DFT results

Ba₂YMn₂F₁₁ (P3₂) by r²SCAN+U → conventional cell volume 719.0 Å³, number of formula units Z 3, volume per atom 14.98 Å³
Li₃MnFe₄O₈ (P1) by r2SCAN → cell volume (32 atoms) 358.4 Å³
potassium antimony hexafluoride (Fm-3m) by r2SCAN → cell volume V 733.3 Å³, number of atoms in the cell 32
YMgGa (P63/mmc) by r2SCAN → cell volume V 132.3 Å³, number of formula units Z 2
RuPb₂ (I4/mcm) by OFR2 → cell volume 256.5 Å³, number of formula units Z 4, volume per atom 21.38 Å³
GaBN₂ (P3m1) by MACE-MPA-0 (machine-learned potential) → cell volume V 34.80 Å³, number of formula units Z 1, volume per atom 8.700 Å³
GaAlPBi (Pmm2) by LDA → volume of the conventional unit cell 99.65 Å³, number of formula units Z 1, volume per atom 24.91 Å³
CsNaTe (P-6m2) by PBEsol → unit-cell volume 124.4 Å³, number of atoms in the cell 3
Pu₂SOF₂ (P-4m2) by r2SCAN → unit cell volume (Z = 1) 104.9 Å³
HfFeRhIn (F-43m) by PBEsol → unit cell volume (16 atoms) 246.8 Å³
Ba₃CdP₂O (P4/mmm) by SevenNet-l3i5 (machine-learned potential) → unit-cell volume 229.0 Å³, number of formula units Z 1, volume per atom 32.71 Å³
Mo2N (R-3m) by PBE+D3(BJ) → unit cell volume (hexagonal axes, Z = 3) 106.3 Å³